Computed values

Calculations on PbV2O6 (#12) with r2SCAN+rVV10 yield a mass density of 5.16 g cm⁻³, an energy relative to competing phases of 33 meV per atom and an atomization energy per atom of 5.65 eV/atom. Measurements on PbV2O6 (Pnma) find a density of 5.88 g/cm³.

With r2SCAN meta-GGA, we obtain for MnCo3Si2 (P-3m1) a mass density of 7.38 g cm⁻³, an energy relative to competing phases of 3 meV per atom, an atomization energy per atom of 4.94 eV/atom and a density of states at the Fermi level of 0.22 per eV per atom.

Calculations on RaBaPo2 (R-3m) with r2SCAN meta-GGA yield a V/N of 48.7 A^3/atom.

Calculations on AgBeF5 (#85) with r2SCAN meta-GGA yield an E_form of -2.12 eV/atom.

Calculations on Mn2RhIr (P4/mmm) with DFT (PBE) yield a mass density of 12.60 g cm⁻³, an energy relative to competing phases of 5 meV per atom, an atomization energy per atom of 5.50 eV/atom and a density of states at the Fermi level of 0.53 per eV per atom.

Calculations on K5AgBi2 (#166) with HSE06 hybrid DFT yield a calculated lowest direct bandgap of 0.97 eV.

Calculations on Ga2InN3 (#156) with DFT (PBEsol) yield a polycrystalline transverse sound velocity of 3.498 km s⁻¹ and an elastic-constant Debye temperature TD of 498.4 K.

With DFT (PBE), we obtain for Gd2Zn6Ge3 (#189) a shear modulus μ of 48.2 GPa and an E of 119 GPa.

With DFT (PBEsol), we obtain for Ta3HfC4 (#123) (on the lattice of Ta3TiC4) a ρ(300 K) of 15.1 μΩ·cm.

With VASP (PBEsol with hybrid band edges), we obtain for 10^20.37 cm⁻³ Ga-doped Ge–40 at.% Si grown at a temperature of 900 °C a log₁₀ of the valence-band hole concentration in cm⁻³ of 20.37, a common logarithm of the solubility per cubic centimeter of 20.35 and a solute supersaturation Δμ of 0.0120 eV.

Calculations on Ba4SbTe2F7 (R3m) with HSE06+D3 yield a calculated electronic band gap of 1.46 eV.

Calculations on silicane (SiH) (#164) with r2SCAN meta-GGA yield an E_form of 0.04 eV/atom.

With r2SCAN meta-GGA, we obtain for AgCu2TaS4 (P-42m) a V/N of 22.9 A^3/atom.

Calculations on ZrCu3Si2 (#129) with r2SCAN meta-GGA yield a phonon-limited resistivity along the most conductive direction at room temperature of 11.52 μΩ·cm, a ratio of the largest to the smallest principal resistivity of 2.42, an electrical resistivity due to phonon scattering at 77 K, calculated with Ziman's formula and the r2SCAN functional of 1.57 μΩ·cm, a temperature coefficient of the phonon-limited resistivity at room temperature in r2SCAN of 0.39 % per K, an electron transport lifetime τtr at room temperature (Drude model, r2SCAN) of 17.2 fs and a Drude plasma frequency calculated with r2SCAN of 4.46 eV.

Calculations on a H_i center in Hf2Ti5Al13 (#25) with r2SCAN meta-GGA yield a H binding energy (one added atom) of 0.01 eV, a change in cell volume induced by one extra hydrogen atom of 0.8 Å³ and a ΔM_tot of the cell on adding one H atom of 0.00 μB.

With r2SCAN+U, we obtain for La2CoGaO6 (P21/m) a mass density of 7.33 g cm⁻³ and an energy relative to competing phases of 1 meV per atom.